crystal & space group & system & method & site-averaged isomer shift δ_IS referenced to a ¹⁸⁹Ir source [mm/s] \\
\hline
K₂Os₃NbO₁₂ & C2, monoclinic & Mössbauer signal from 189Os nuclei & r2SCAN & -0.61 \\